First-principles data

1. Ca2IrAuN in P4/mmm: DFT (r2SCAN) permittivity at 633 nm (ε1) -5.6, permittivity at 633 nm (ε2) 13
2. Na2TiSi4O11 in I4/m: DFT (r2SCAN) mean Bader basin volume (Na) 8.7 Å³, mean Bader basin volume (Ti) 7.0 Å³, mean Bader basin volume (Si) 2.7 Å³, mean Bader basin volume (O) 17.0 Å³
3. Y2TaVO8 in I-4m2, #119: DFT-PBEsol energy of formation -3.2 eV/atom
4. LaMgSi2 in I41/amd, #141: DFT (r2SCAN) absorption of a small sphere in water (400 to 700 nm) 13 μm²/μm³, absorption of a small sphere in water (700 to 1350 nm) 5.6 μm²/μm³
5. Nb2W3 in I4/mmm: DFT (r2SCAN) states at the Fermi level per eV per atom of its element (Nb 4d) 0.35, states at the Fermi level per eV per atom of its element (W 5d) 0.38
6. MgAl2SiAs4 in I-42m, #121: hybrid DFT (HSE06) volume 23 Å³/atom
7. Ag2ZnGa5 in C2/m, #12: DFT (r2SCAN) mean Bader basin volume (Ag) 18.7 Å³, mean Bader basin volume (Zn) 15.2 Å³, mean Bader basin volume (Ga) 16.9 Å³
8. Sr3IrO6 in R-3, #148: DFT (r2SCAN) electron mass (in the ab plane) 5.8 m_e, electron mass (along c) 6.8 m_e
9. BaPa2F11 in Ibam, #72: DFT (r2SCAN) site moments (Pa) 0.40 μB
10. Ti2NiRuSb2 in I-42d, #122: DFT (r2SCAN) bulk modulus 148 GPa
11. AlS in C2/m: r2SCAN+rVV10 calculated least direct gap 1.92 eV
12. Nb2Sn in I4/mmm, #139, Vac_Sn⁰, 27-atom supercell: r2SCAN+D3(BJ)-ATM+SOC density of states within about 0.4 eV of the Fermi level 0.670 states/eV per atom
13. YNiRhGa2 in I-4m2, #119: DFT (r2SCAN) absorption of a small sphere in water (400 to 700 nm) 24 μm²/μm³, absorption of a small sphere in water (700 to 1350 nm) 5.5 μm²/μm³
14. BaGaAsO in P63mc, #186: DFT (r2SCAN) strongest Raman line 209 cm-1, strongest Raman line percent of area 81, strongest Raman line efficiency 3200 ×10⁻⁹ per cm per sr, total Raman efficiency 3900 ×10⁻⁹ per cm per sr, mean electronic permittivity 7.68
15. NbRh2 in Cmmm, #65: DFT (r2SCAN) reflectance (450 nm) 62 %, reflectance (550 nm) 62 %, reflectance (633 nm) 65 %, reflectance (650 nm) 65 %
16. ZrMn6AlIn4Sn in P-6m2, #187: DFT-PBEsol density of states within about 0.4 eV of the Fermi level 1.007 states/eV per atom, spin polarisation near the Fermi level -5.59 %, largest spin moment on one atom 2.294 μB, energy of mixing from ZrMn6AlSn5 and ZrMn6AlIn5 in the P-6m2 structure 17.24 meV/atom
17. NaYP2S6 in C2, #5: DFT (r2SCAN) electronic permittivity by r2SCAN 4.63
18. FePdCu2 in P4mm, #99: WC net moment 0.8 μB/atom
19. MgNiB4 in Cmmm, #65: DFT (r2SCAN) volume 9 Å³/atom
20. Ti5CrSe6 in P-31m: DFT (LDA) calculated band gap 0.0 eV
21. YbSeO4 in Cmcm, #63: DFT (r2SCAN) field gradient Vzz (Se) -1.21 ×10²¹ V/m², field gradient's asymmetry (Se) 0.33
22. Y3Pt4Ga7 in C2/m, #12: DFT (r2SCAN) mean Bader charge (Y) 1.77 e, mean Bader charge (Pt) -1.62 e, mean Bader charge (Ga) 0.16 e
23. La4SbPTe2 in P2/m: r2SCAN+rVV10 states at the Fermi level 0.47 per eV per atom
24. CuMnRhO4 in Imma: r2SCAN+rVV10 bulk modulus 186 GPa
25. Tb4Co2C3 in P2/m, #10: DFT (r2SCAN) (remark: 4f levels left out) calculated band gap 0.0 eV
26. ZrSiTe in P4/nmm, #129: r2SCAN+rVV10 shear modulus 44 GPa, Young's modulus 103 GPa
27. Ba4CaTe5 in R-3m, #166, evaluated at temperature T = 600 K: r2SCAN+rVV10 lattice thermal conductivity within one 100 nm grain (a) 1.6 W/(m K), lattice thermal conductivity within one 100 nm grain (b) 1.6 W/(m K), lattice thermal conductivity within one 100 nm grain (c) 1.5 W/(m K)
28. ε-FeSi-type NiSi, -2% biaxial strain parallel to (001): MACE-MPA-0 (machine-learned potential) energy relative to the unstrained cell 7.441 meV/atom, mean in-plane stress, positive in tension -5.312 GPa
29. Sc3Fe2Ge4 in P-1, #2: DFT (r2SCAN) mean Bader charge (Sc) 1.53 e, mean Bader charge (Fe) -0.07 e, mean Bader charge (Ge) -1.11 e
30. Ce2Ru2Zn in Immm, #71, using the La2Ru2Zn cell parameters: DFT-PBEsol lowest optical phonon at the zone centre (negative if imaginary) -49.77 cm⁻¹
31. CaSn2GeTe4 in P2/m, #10: r2SCAN+rVV10 energy above hull 60 meV/atom, cohesive energy 3.48 eV/atom, density 5.82 g/cm³, formation energy with spin-orbit coupling -0.569 eV/atom
32. Sb3AsSe6 in P21/m, #11, (10-1)-oriented surface, Se termination above Sb: r2SCAN+rVV10 surface energy 0.3 J/m2